crystal & space group & system & functional & remark & result \\
\hline
C4A3 & I-43m, No. 217 & $\mathrm{La_{Ca}}$ center, in the growth that favours it most & r²SCAN with HSE06 band edges & further charges may be stable & defect formation energy of the +1 charge state for E$_F$ at the valence band edge -4.01 eV \\
CaTe$_2$ & Pa-3, No. 205 & $\mathrm{Br_{Te}}$ center, in the growth that favours it most & r²SCAN+rVV10 with HSE06 band edges & - & defect formation energy of the +1 charge state for E$_F$ at the valence band edge 0.01 eV; defect formation energy of the 0 charge state for E$_F$ at the valence band edge 0.81 eV; defect formation energy of the -1 charge state for E$_F$ at the valence band edge 2.04 eV \\
InScO$_3$ & R-3, No. 148 & $\mathrm{H_{i}}$ center, in the growth that favours it most & r²SCAN with HSE06 band edges & - & defect formation energy of the +1 charge state for E$_F$ at the valence band edge -1.87 eV; defect formation energy of the -1 charge state for E$_F$ at the valence band edge 6.21 eV \\
W$_2$CuYO$_8$ & P-1, No. 2 & $\mathrm{Mg_{Y}}$ center, in the growth that favours it most & r²SCAN with HSE06 band edges & further charges may be stable & defect formation energy of the 0 charge state for E$_F$ at the valence band edge 0.77 eV; defect formation energy of the -1 charge state for E$_F$ at the valence band edge 1.21 eV \\
calcite-type zinc(II) carbonate & - & $\mathrm{Li_{Zn}}$ center, in the growth that favours it most & r²SCAN with HSE06 band edges & further charges may be stable & defect formation energy of the 0 charge state for E$_F$ at the valence band edge 1.41 eV; defect formation energy of the -1 charge state for E$_F$ at the valence band edge 2.40 eV \\
ordered Hf$_{0.5}$Ti$_{0.5}$O$_2$ & P-1, No. 2 & $\mathrm{O_{i}}$ center, in the growth that favours it most & r²SCAN with HSE06 band edges & - & defect formation energy of the +1 charge state for E$_F$ at the valence band edge 1.61 eV; defect formation energy of the 0 charge state for E$_F$ at the valence band edge 2.87 eV; defect formation energy of the -1 charge state for E$_F$ at the valence band edge 5.47 eV; defect formation energy of the -2 charge state for E$_F$ at the valence band edge 7.20 eV \\
BaZr(BO3)2 & R-3 & interstitial H, in the growth that favours it most & r²SCAN with HSE06 band edges & - & defect formation energy of the +1 charge state for E$_F$ at the valence band edge -1.81 eV; defect formation energy of the -1 charge state for E$_F$ at the valence band edge 5.34 eV \\
Ga7Se10 & R32 & interstitial H, in the growth that favours it most & r²SCAN+rVV10 with HSE06 band edges & - & defect formation energy of the +1 charge state for E$_F$ at the valence band edge 0.09 eV; defect formation energy of the 0 charge state for E$_F$ at the valence band edge 2.15 eV; defect formation energy of the -1 charge state for E$_F$ at the valence band edge 3.83 eV \\
ZnTi(BO3)2 & P21/c & Pr on Zn's site, in the growth that favours it most & r²SCAN with HSE06 band edges & further charges may be stable & defect formation energy of the +1 charge state for E$_F$ at the valence band edge -2.02 eV; defect formation energy of the 0 charge state for E$_F$ at the valence band edge 1.44 eV \\
GeSeS & P2$_1$/c, No. 14 & $\mathrm{S_{i}}$ center, in the growth that favours it most & r²SCAN+rVV10 with HSE06 band edges & - & defect formation energy of the +1 charge state for E$_F$ at the valence band edge 0.38 eV; defect formation energy of the 0 charge state for E$_F$ at the valence band edge 0.75 eV; defect formation energy of the -1 charge state for E$_F$ at the valence band edge 4.28 eV \\
AgCd2GaS4 & I-42m & Ga on Cd's site, in the growth that favours it most & r²SCAN with HSE06 band edges & - & defect formation energy of the +1 charge state for E$_F$ at the valence band edge -1.04 eV; defect formation energy of the 0 charge state for E$_F$ at the valence band edge 1.03 eV; defect formation energy of the -1 charge state for E$_F$ at the valence band edge 3.81 eV \\
alpha-zirconium(II) iodide & - & $\mathrm{Br_{I}}$ center, site 2e at 0.39 0.25 0.85, in the growth that favours it most & r²SCAN+rVV10 with HSE06 band edges & - & defect formation energy of the 0 charge state for E$_F$ at the valence band edge 0.09 eV \\
Mg3ZnS4 & P-43m & Tm on Zn's site, in the growth that favours it most & r²SCAN with HSE06 band edges & further charges may be stable & defect formation energy of the +1 charge state for E$_F$ at the valence band edge -1.53 eV; defect formation energy of the 0 charge state for E$_F$ at the valence band edge 2.07 eV; defect formation energy of the -1 charge state for E$_F$ at the valence band edge 6.74 eV \\
Ba2ScO3F & I4mm & Sc on Ba's site, site 2a at 0 0 0.28, in the growth that favours it most & r²SCAN with HSE06 band edges & - & defect formation energy of the +1 charge state for E$_F$ at the valence band edge -1.77 eV; defect formation energy of the 0 charge state for E$_F$ at the valence band edge 2.38 eV; defect formation energy of the -1 charge state for E$_F$ at the valence band edge 7.96 eV; defect formation energy of the -2 charge state for E$_F$ at the valence band edge 13.10 eV; defect formation energy of the -3 charge state for E$_F$ at the valence band edge 18.46 eV \\
CaF2 & Pnma & Na on Ca's site, in the growth that favours it most & r²SCAN with HSE06 band edges & further charges may be stable & defect formation energy of the 0 charge state for E$_F$ at the valence band edge 0.39 eV; defect formation energy of the -1 charge state for E$_F$ at the valence band edge 2.92 eV \\
AgCu2PS4 & Pmn21 & V on Cu's site, in the growth that favours it most & r²SCAN with HSE06 band edges & - & defect formation energy of the +2 charge state for E$_F$ at the valence band edge 0.94 eV; defect formation energy of the +1 charge state for E$_F$ at the valence band edge 1.36 eV; defect formation energy of the 0 charge state for E$_F$ at the valence band edge 2.84 eV; defect formation energy of the -1 charge state for E$_F$ at the valence band edge 4.83 eV; defect formation energy of the -2 charge state for E$_F$ at the valence band edge 6.49 eV; defect formation energy of the -3 charge state for E$_F$ at the valence band edge 8.80 eV \\